First-principles data

According to r²SCAN, TaP in P-6m2 has a unit cell volume of 31.62 Å³ and a number of atoms in the cell of 2.
According to rigid-ion Morse (force field), ZnSiO₃ in Pnc2 has a unit cell volume (20 atoms) of 177.3 Å³.
According to r²SCAN+U, V₂Si₂O₇ in P-31m has a unit cell volume (11 atoms) of 135.0 Å³.
According to r²SCAN+rVV10, at 300 K with vibrations, YbTe in Fm-3m has a unit cell volume of 244.6 Å³, a number of atoms in the cell of 8 and a volume per atom of 30.58 Å³.
At the GGA-PBE level, SrAl₂TiO₆ in Imm2 shows a unit cell volume of 209.5 Å³, a number of atoms in the cell of 20 and a volume per atom of 10.48 Å³.
According to EAM (force field), TaTi₂Ni₆Al₃ in Immm has a unit cell volume of 333.3 Å³ and a number of atoms in the cell of 24.
At the r²SCAN+rVV10 level, Ag₂CdGeTe₃Se in Cm shows a unit cell volume (16 atoms) of 481.1 Å³.
At the GGA-PBE level, Pr₂Fe₂Pt₆P in Amm2 shows a unit cell volume of 398.0 Å³ and a number of atoms in the cell of 22.
According to HSE, CaRuB in P4/nmm has a unit cell volume (Z = 2) of 129.1 Å³.
At the r²SCAN level, L21 ScAu₂In shows a unit cell volume (Z = 4) of 305.9 Å³ and a volume per atom of 19.12 Å³.
According to LDA, AgSeO₃ in C2/m has a unit cell volume (Z = 4) of 281.7 Å³.
At the GGA-PBEsol level, siderite (FeCO3) in R-3c shows a unit cell volume (hexagonal axes) of 282.0 Å³, a number of formula units Z of 6 and a volume per atom of 9.400 Å³.
At the HSE level, CaCu₂S₂ in P-3m1 shows a unit cell volume of 176.8 Å³ and a number of formula units Z of 2.
According to HSE, Zr₂FeZn in P4/mmm has a unit cell volume of 72.85 Å³ and a number of atoms in the cell of 4.
According to GGA-PBEsol, BaGaBi in P3m1 has a unit cell volume (Z = 1) of 97.64 Å³ and a volume per atom of 32.55 Å³.
According to optB88-vdW, Ca₂Au₂AsSb in P3m1 has a unit cell volume of 144.7 Å³ and a number of formula units Z of 1.
According to r²SCAN+rVV10, CuAl2Sn2P5 in P21212 has a unit cell volume (Z = 8) of 1724 Å³ and a volume per atom of 21.55 Å³.
At the r²SCAN level, BaLa₂Ir in R-3m shows a unit cell volume (hexagonal axes) of 496.9 Å³ and a number of formula units Z of 3.
According to r²SCAN+rVV10, ScInBiO₂ in I4mm has a unit cell volume of 179.8 Å³, a number of atoms in the cell of 10 and a volume per atom of 17.98 Å³.
According to optB88-vdW, LaBiAl₂O₆ in R32 has a unit cell volume (hexagonal axes) of 335.6 Å³, a number of formula units Z of 3 and a volume per atom of 11.19 Å³.
According to SevenNet-0 (machine-learned potential), Na₂Li₂OI₂ in I4/mmm has a unit cell volume of 318.9 Å³ and a number of atoms in the cell of 14.
At the PET-OMAD-S (machine-learned potential) level, PbGeSe₂ in R-3m shows a unit cell volume (hexagonal axes) of 594.3 Å³ and a number of formula units Z of 6.
At the AM05 level, TiPdGe in P4/nmm shows a unit cell volume (Z = 2) of 92.74 Å³ and a volume per atom of 15.46 Å³.
At the GGA-PBEsol level, WAu5 in Cmmm shows a unit cell volume of 201.5 Å³, a number of formula units Z of 2 and a volume per atom of 16.80 Å³.
According to r²SCAN+SOC, Sr2ZrTiN4 in P4mm has a unit cell volume of 125.7 Å³ and a number of formula units Z of 1.
At the LDA level, V2CrMo in P4/mmm shows a unit cell volume of 50.87 Å³ and a number of formula units Z of 1.
According to r²SCAN, PdPt₄Ag₅F₂ in P-3m1 has a unit cell volume of 356.9 Å³ and a number of formula units Z of 2.
At the GGA-PBEsol level, MgHgS₂ in I4₁/amd shows a unit cell volume of 307.4 Å³ and a number of atoms in the cell of 16.
According to GGA-PBE, MnCoPtNi in Pmmm has a unit cell volume of 50.62 Å³ and a number of atoms in the cell of 4.
According to LDA, VCoSi in F-43m has a unit cell volume of 150.9 Å³, a number of formula units Z of 4 and a volume per atom of 12.58 Å³.
According to LDA, zinc-blende GaP in F-43m has a unit cell volume (Z = 4) of 157.7 Å³.
According to r²SCAN+D3(BJ), VPtS₂Se₂ in P3m1 has a unit cell volume (6 atoms) of 118.0 Å³.